With r2SCAN meta-GGA, we obtain for Ti3Cd3O [Fd-3m] a cell volume of 1812 Å³ and a number of formula units Z of 16.
Calculations on Sc6Rh5Cu [Immm] with r2SCAN meta-GGA yield a cell volume (Z = 2) of 399.1 Å³ and a volume per atom of 16.63 Å³.
Calculations on NbHfBa2Se6 [P4/mmm] with r2SCAN meta-GGA yield a cell volume of 275.3 Å³ and a number of formula units Z of 1.
Calculations on MnGeS3 [P-4] with r2SCAN+rVV10 yield a cell volume (Z = 16) of 1804 Å³.
With PBE+D4, we obtain for AlSb [F-43m] a cell volume (8 atoms) of 233.1 Å³ and a volume per atom of 29.14 Å³.
With r2SCAN+rVV10, we obtain for LaTe [P6_3/mmc] a cell volume (4 atoms) of 138.0 Å³ and a volume per atom of 34.49 Å³.
With DFT (PBEsol), we obtain for Co3Pt2Fe3 [R-3m] a cell volume (hexagonal axes, 24 atoms) of 294.1 Å³.
With r2SCAN meta-GGA, we obtain for NbTiScB6 [P6_3/mmc] a cell volume of 164.9 Å³ and a number of formula units Z of 2.